Simulation summary

LaRhIn5 [P4/mmm]
functional: r2SCAN
occupation n_5d per La atom: 2.5
band center ε_5d − EF of occupied La states: -2.37 eV
occupation n_4f per La atom: 0.1
band center ε_4f − EF of occupied La states: -1.28 eV
occupation n_4d per Rh atom: 8.4
band center ε_4d − EF of occupied Rh states: -2.42 eV

YCo2As2 [I4/mmm]
functional: r2SCAN
occupation n_4d per Y atom: 2.2
occupation n_3d per Co atom: 8.0
band center ε_3d − EF of occupied Co states: -2.10 eV
occupation n_4s per As atom: 1.5
band center ε_4s − EF of occupied As states: -12.59 eV
occupation n_4p per As atom: 3.7

Ti4CoNiP2 [Pm]
functional: r2SCAN
occupation n_3d per Ti atom: 3.0
band center ε_3d − EF of occupied Ti states: -1.92 eV
occupation n_3d per Co atom: 7.9
band center ε_3d − EF of occupied Co states: -2.07 eV
occupation n_3d per Ni atom: 8.8
band center ε_3d − EF of occupied Ni states: -2.60 eV

Y2PdTe [R3m]
functional: r²SCAN+rVV10
occupation n_5p per Te atom: 4.6
band center ε_5p − EF of occupied Te states: -3.67 eV